DFT results

Li8Nb2O9 (space group P-1), O vacancy, site 2i at 0.42 0.36 0.06 by r2SCAN with HSE06 band edges (remark: further charges may be stable) → zero phonon line (hole capture at charge +1) 3.73 eV
chalcopyrite InGaP₂, indium vacancy by r2SCAN with HSE06 band edges → zero phonon line (hole capture at charge -3) 1.22 eV, relaxation energy (hole capture at charge -3) 0.16 eV, mean phonon energy (hole capture at charge -3) 20 meV, lower bound on the Huang Rhys factor (hole capture at charge -3) 8.0, classical barrier to nonradiative capture (hole capture at charge -3) 1.77 eV, emission peak if radiative (hole capture at charge -3) 1.06 eV
Sn₂O(SO₄) (space group P4̄2₁c), indium at the tin position, Wyckoff 8e, x = 0.02, y = 0.29, z = 0.76 by r2SCAN with HSE06 band edges → zero phonon line (electron capture at charge 0) 2.89 eV, relaxation energy (electron capture at charge 0) 1.57 eV, mean phonon energy (electron capture at charge 0) 50 meV, classical barrier to nonradiative capture (electron capture at charge 0) 0.28 eV, emission peak if radiative (electron capture at charge 0) 1.33 eV, emission width at 300 K (electron capture at charge 0) 0.76 eV
Li7NbO6 (space group R3), F on O's site, site 9b at 0.05 0.68 0.1 by r2SCAN with HSE06 band edges (remark: further charges may be stable; The perfect crystal gains by a distortion that a defect or a carrier set off in another calculation, so it is probably unstable at 0 K, and these numbers are for the undistorted form) → zero phonon line (hole capture at charge 0) 4.34 eV
CaAgSbTe₃ (space group P2₁/m), antimony antisite on the calcium site by r2SCAN+rVV10 with HSE06 band edges → zero phonon line (hole capture at charge 0) 0.62 eV, relaxation energy (hole capture at charge 0) 0.19 eV, mean phonon energy (hole capture at charge 0) 10 meV, lower bound on the Huang Rhys factor (hole capture at charge 0) 18.1, classical barrier to nonradiative capture (hole capture at charge 0) 0.25 eV, emission peak if radiative (hole capture at charge 0) 0.43 eV
C8H8O2 (space group P21/c), N on O's site, site 4e at 0.24 0.72 0.47 by r2SCAN+rVV10 with HSE06 band edges → zero phonon line (hole capture at charge -1) 2.06 eV, relaxation energy (hole capture at charge -1) 0.76 eV, mean phonon energy (hole capture at charge -1) 57 meV, classical barrier to nonradiative capture (hole capture at charge -1) 0.56 eV, emission peak if radiative (hole capture at charge -1) 1.30 eV, emission width at 300 K (hole capture at charge -1) 0.55 eV
BaCuSeF (space group P4/nmm), copper antisite on the barium site by r2SCAN with HSE06 band edges → zero phonon line (hole capture at charge -2) 1.53 eV, relaxation energy (hole capture at charge -2) 0.20 eV, emission peak if radiative (hole capture at charge -2) 1.32 eV, emission width at 300 K (hole capture at charge -2) 0.24 eV
Hg₂(AsO₄)F (space group C2/c), nitrogen at the oxygen position, Wyckoff site 8f, x = 0.2, y = 0.34, z = 0.68 by r2SCAN with HSE06 band edges → zero phonon line (hole capture at charge -1) 1.45 eV, relaxation energy (hole capture at charge -1) 0.75 eV, classical barrier to nonradiative capture (hole capture at charge -1) 0.16 eV, emission peak if radiative (hole capture at charge -1) 0.70 eV
cubic ZnTe, tellurium self-interstitial by r2SCAN+rVV10 with HSE06 band edges → zero phonon line (electron capture at charge +1) 1.93 eV, relaxation energy (electron capture at charge +1) 0.15 eV, mean phonon energy (electron capture at charge +1) 20 meV, lower bound on the Huang Rhys factor (electron capture at charge +1) 7.4, classical barrier to nonradiative capture (electron capture at charge +1) 5.45 eV, emission peak if radiative (electron capture at charge +1) 1.79 eV
Y2OS2 (space group P21/c), interstitial O by r2SCAN with HSE06 band edges → zero phonon line (electron capture at charge +2) 3.04 eV, relaxation energy (electron capture at charge +2) 1.86 eV, mean phonon energy (electron capture at charge +2) 37 meV, lower bound on the Huang Rhys factor (electron capture at charge +2) 50.5, classical barrier to nonradiative capture (electron capture at charge +2) 0.19 eV, emission peak if radiative (electron capture at charge +2) 1.18 eV
RbBiCr₄O₁₄ (space group P2₁/c), bismuth antisite on the rubidium site by r2SCAN with HSE06 band edges (remark: further charges may be stable) → zero phonon line (hole capture at charge +1) 2.21 eV, relaxation energy (hole capture at charge +1) 0.74 eV, mean phonon energy (hole capture at charge +1) 79 meV, classical barrier to nonradiative capture (hole capture at charge +1) 0.74 eV, emission peak if radiative (hole capture at charge +1) 1.48 eV, emission width at 300 K (hole capture at charge +1) 0.60 eV
MgHf₂O₅ (space group Cmcm), lithium at the magnesium position by r2SCAN with HSE06 band edges → zero phonon line (electron capture at charge 0) 4.98 eV, relaxation energy (electron capture at charge 0) 1.68 eV, mean phonon energy (electron capture at charge 0) 53 meV, lower bound on the Huang Rhys factor (electron capture at charge 0) 31.7, classical barrier to nonradiative capture (electron capture at charge 0) 1.61 eV, emission peak if radiative (electron capture at charge 0) 3.30 eV
ZrTiO₄ (space group P2/c), fluorine at the oxygen position, on the 4g position, fractional coordinates 0.24, 0.08, 0.59 by r2SCAN with HSE06 band edges (remark: further charges may be stable) → zero phonon line (hole capture at charge 0) 3.90 eV, relaxation energy (hole capture at charge 0) 0.81 eV, mean phonon energy (hole capture at charge 0) 75 meV, lower bound on the Huang Rhys factor (hole capture at charge 0) 10.8, classical barrier to nonradiative capture (hole capture at charge 0) 2.94 eV, emission peak if radiative (hole capture at charge 0) 3.09 eV
Ba₂WO₅ (space group Pnma), oxygen vacancy, Wyckoff position 4a (0, 0, 0) by r2SCAN with HSE06 band edges (remark: further charges may be stable) → zero phonon line (hole capture at charge +1) 3.45 eV, relaxation energy (hole capture at charge +1) 1.19 eV, mean phonon energy (hole capture at charge +1) 63 meV, lower bound on the Huang Rhys factor (hole capture at charge +1) 19.0, classical barrier to nonradiative capture (hole capture at charge +1) 1.07 eV, emission peak if radiative (hole capture at charge +1) 2.26 eV
Bi₂MgO₄ (space group C2/m), fluorine at the oxygen position, Wyckoff site 4i, x = 0.38, y = 0, z = 0.55 by r2SCAN with HSE06 band edges → zero phonon line (hole capture at charge 0) 3.02 eV, relaxation energy (hole capture at charge 0) 1.10 eV, mean phonon energy (hole capture at charge 0) 35 meV, lower bound on the Huang Rhys factor (hole capture at charge 0) 31.0, classical barrier to nonradiative capture (hole capture at charge 0) 0.84 eV, emission peak if radiative (hole capture at charge 0) 1.92 eV
HfTiO₄ (space group P1̄), cerium at the hafnium position by HSE06 hybrid DFT → zero phonon line (hole capture at charge -1) 3.28 eV, relaxation energy (hole capture at charge -1) 0.95 eV, mean phonon energy (hole capture at charge -1) 79 meV, lower bound on the Huang Rhys factor (hole capture at charge -1) 12.0, classical barrier to nonradiative capture (hole capture at charge -1) 1.44 eV, emission peak if radiative (hole capture at charge -1) 2.33 eV
molybdenite (MoS₂) (space group P6₃/mmc), arsenic at the molybdenum position by HSE06 hybrid DFT → zero phonon line (electron capture at charge 0) 1.11 eV, relaxation energy (electron capture at charge 0) 0.03 eV, emission peak if radiative (electron capture at charge 0) 1.08 eV, emission width at 300 K (electron capture at charge 0) 0.09 eV
Ca₃BN₃ (space group P4/mmm), iron at the calcium position, Wyckoff position 1a (0, 0, 0) by r2SCAN with HSE06 band edges → zero phonon line (hole capture at charge 0) 0.80 eV, classical barrier to nonradiative capture (hole capture at charge 0) 0.00 eV
C₁₆H₁₀Cl₄O₆Zn (space group P1̄), fluorine at the oxygen position, Wyckoff site 2i, x = 0.03, y = 0.97, z = 0.68 by r2SCAN+rVV10 with HSE06 band edges (remark: further charges may be stable) → zero phonon line (electron capture at charge +1) 2.60 eV, relaxation energy (electron capture at charge +1) 1.20 eV, mean phonon energy (electron capture at charge +1) 77 meV, emission peak if radiative (electron capture at charge +1) 1.40 eV, emission width at 300 K (electron capture at charge +1) 0.75 eV
SrGeO₃ (space group P1̄), lithium at the strontium position, Wyckoff site 2i, x = 0.42, y = 0.84, z = 0.99 by r2SCAN with HSE06 band edges (remark: further charges may be stable) → zero phonon line (electron capture at charge 0) 3.67 eV, relaxation energy (electron capture at charge 0) 1.23 eV, mean phonon energy (electron capture at charge 0) 55 meV, lower bound on the Huang Rhys factor (electron capture at charge 0) 22.5, classical barrier to nonradiative capture (electron capture at charge 0) 1.21 eV, emission peak if radiative (electron capture at charge 0) 2.44 eV
HfOS (space group P2₁3), oxygen vacancy by r2SCAN with HSE06 band edges (remark: further charges may be stable) → zero phonon line (electron capture at charge +2) 2.12 eV, relaxation energy (electron capture at charge +2) 0.59 eV, mean phonon energy (electron capture at charge +2) 22 meV, lower bound on the Huang Rhys factor (electron capture at charge +2) 27.4, emission peak if radiative (electron capture at charge +2) 1.53 eV
CuBO₂ (space group I4̄2d), nickel at the copper position by r2SCAN with HSE06 band edges → zero phonon line (hole capture at charge 0) 1.55 eV, relaxation energy (hole capture at charge 0) 0.35 eV, classical barrier to nonradiative capture (hole capture at charge 0) 1.03 eV, emission peak if radiative (hole capture at charge 0) 1.20 eV
Li₄P₂S₆ (space group P3̄m1), bromine at the sulfur position, Wyckoff site 6i, x = 0.23, y = 0.77, z = 0.24 by r2SCAN with HSE06 band edges → zero phonon line (hole capture at charge 0) 1.93 eV, relaxation energy (hole capture at charge 0) 0.92 eV, mean phonon energy (hole capture at charge 0) 30 meV, lower bound on the Huang Rhys factor (hole capture at charge 0) 30.6, classical barrier to nonradiative capture (hole capture at charge 0) 0.28 eV, emission peak if radiative (hole capture at charge 0) 1.01 eV
Mg3CdTe4 (space group P-43m), Te vacancy by r2SCAN+rVV10 with HSE06 band edges → zero phonon line (hole capture at charge +1) 1.63 eV, relaxation energy (hole capture at charge +1) 1.01 eV, mean phonon energy (hole capture at charge +1) 13 meV, lower bound on the Huang Rhys factor (hole capture at charge +1) 78.1, classical barrier to nonradiative capture (hole capture at charge +1) 0.09 eV, emission peak if radiative (hole capture at charge +1) 0.62 eV
spinel Er₂MgSe₄, zirconium at the erbium position by r2SCAN+rVV10 with HSE06 band edges (remark: further charges may be stable) → zero phonon line (hole capture at charge 0) 1.67 eV, relaxation energy (hole capture at charge 0) 0.31 eV, mean phonon energy (hole capture at charge 0) 26 meV, lower bound on the Huang Rhys factor (hole capture at charge 0) 11.9, classical barrier to nonradiative capture (hole capture at charge 0) 1.48 eV, emission peak if radiative (hole capture at charge 0) 1.36 eV
Rb₂Cu₂TiS₄ (space group P4₂/mcm), cobalt at the copper position by r2SCAN with HSE06 band edges (remark: further charges may be stable) → zero phonon line (electron capture at charge +1) 1.82 eV, relaxation energy (electron capture at charge +1) 0.25 eV, mean phonon energy (electron capture at charge +1) 31 meV, lower bound on the Huang Rhys factor (electron capture at charge +1) 8.2, classical barrier to nonradiative capture (electron capture at charge +1) 2.41 eV, emission peak if radiative (electron capture at charge +1) 1.56 eV
clinopyroxene CaMgGe₂O₆, antimony at the germanium position by r2SCAN with HSE06 band edges → zero phonon line (hole capture at charge 0) 3.48 eV, relaxation energy (hole capture at charge 0) 1.49 eV, mean phonon energy (hole capture at charge 0) 60 meV, lower bound on the Huang Rhys factor (hole capture at charge 0) 24.9, classical barrier to nonradiative capture (hole capture at charge 0) 0.67 eV, emission peak if radiative (hole capture at charge 0) 1.99 eV
SrGaTaO₅ (space group C2/c), gallium antisite on the tantalum site by r2SCAN with HSE06 band edges → zero phonon line (electron capture at charge -1) 3.41 eV, relaxation energy (electron capture at charge -1) 1.30 eV, mean phonon energy (electron capture at charge -1) 53 meV, lower bound on the Huang Rhys factor (electron capture at charge -1) 24.4, classical barrier to nonradiative capture (electron capture at charge -1) 0.85 eV, emission peak if radiative (electron capture at charge -1) 2.11 eV
stibnite Sb2S3 (space group Pnma), Sn on Sb's site, site 4c at 0.35 0.25 0.96 by r2SCAN+rVV10 with HSE06 band edges (remark: further charges may be stable) → zero phonon line (electron capture at charge 0) 1.27 eV, relaxation energy (electron capture at charge 0) 0.48 eV, mean phonon energy (electron capture at charge 0) 24 meV, lower bound on the Huang Rhys factor (electron capture at charge 0) 19.8, classical barrier to nonradiative capture (electron capture at charge 0) 0.33 eV, emission peak if radiative (electron capture at charge 0) 0.79 eV
Ruddlesden-Popper Ba2SnO4 (space group I4/mmm), Gd on Ba's site by r2SCAN with HSE06 band edges → zero phonon line (hole capture at charge -1) 3.88 eV, relaxation energy (hole capture at charge -1) 0.79 eV, mean phonon energy (hole capture at charge -1) 66 meV, lower bound on the Huang Rhys factor (hole capture at charge -1) 12.1, classical barrier to nonradiative capture (hole capture at charge -1) 3.00 eV, emission peak if radiative (hole capture at charge -1) 3.08 eV
Na₂PtSe₂ (space group Cmc2₁), selenium vacancy, Wyckoff position 4a (0, 0.05, 0.26) by r2SCAN with HSE06 band edges (remark: further charges may be stable) → zero phonon line (hole capture at charge -1) 1.62 eV, relaxation energy (hole capture at charge -1) 0.36 eV, mean phonon energy (hole capture at charge -1) 17 meV, lower bound on the Huang Rhys factor (hole capture at charge -1) 20.9, classical barrier to nonradiative capture (hole capture at charge -1) 1.11 eV, emission peak if radiative (hole capture at charge -1) 1.27 eV
Hf₂ON₂ (space group P1), carbon at the oxygen position, Wyckoff position 1a (0.22, 0.74, 0.21) by r2SCAN with HSE06 band edges (remark: further charges may be stable) → zero phonon line (electron capture at charge -1) 1.68 eV, relaxation energy (electron capture at charge -1) 0.61 eV, mean phonon energy (electron capture at charge -1) 57 meV, lower bound on the Huang Rhys factor (electron capture at charge -1) 10.7, classical barrier to nonradiative capture (electron capture at charge -1) 0.47 eV, emission peak if radiative (electron capture at charge -1) 1.07 eV